DFT results

formula	space group	theory	result
UCdO4	R-3m	mBEEF	unit cell volume (hexagonal axes, Z = 3) 227.8 Å³
B2 Hf2 Li3 Mg2	P-6m2	DFT-r2SCAN	unit cell volume (Z = 1) 162.4 Å³; volume per atom 18.04 Å³
Al2 Cd1 Se1 Te3	P1	DFT-r2SCAN	unit cell volume 219.3 Å³; number of atoms in the cell 7
B3P2As	Cm	DFT-PBEsol	unit cell volume 292.9 Å³; number of formula units Z 4
Bi2ZnB2O7 (bismuth zinc oxyborate)	Pba2	rVV10	unit cell volume (48 atoms) 601.4 Å³
ScCo3B2	P6/mmm	vdW-DF-cx	unit cell volume (Z = 1) 60.03 Å³
C8H7BrSe2	P-1	rVV10	unit cell volume (Z = 2) 456.0 Å³
rutile GeO2	P42/mnm	PET-MAD-S 1.6 (machine-learned potential)	unit cell volume 55.87 Å³; number of atoms in the cell 6